Computed values

Ag1 Ga2 Li1 S4 (#7) was studied in the study of doping limits (r2SCAN, against HSE06's band edges), where its n-type doping limit below the conduction-band bottom equals 1.11 eV, its p-type doping limit above the valence-band top equals 0.36 eV and its lower doping limit equals 0.36 eV.

Within the study of doping limits (r2SCAN+rVV10, against HSE06's band edges), PbCu2SiS4 (P3221) is found to have a n-type doping limit below the conduction-band bottom of 1.298 eV and a p-type doping limit above the valence-band top of 0.35 eV.

Al1 Cd1 Ga1 Te4 (#82) was studied in the study of doping limits (r2SCAN, against HSE06's band edges), where its n-type doping limit below the conduction-band bottom equals 0.49 eV, its p-type doping limit above the valence-band top equals 0.43 eV and its higher doping limit equals 0.49 eV.